DFT results

When BaGa2Te4 (barium gallium telluride) [Cccm] is calculated with MACE-MPA-0 (machine-learned potential), the volume of the unit cell (Z = 4) is 1035 Å³.

When Sc2InAl3N6 [Pm] is calculated with PBEsol, the cell volume V (12 atoms) is 119.7 Å³.